## hexagonal GdAgSi (space group #189)
HSE06 results
calculated energy band gap: 0.00 eV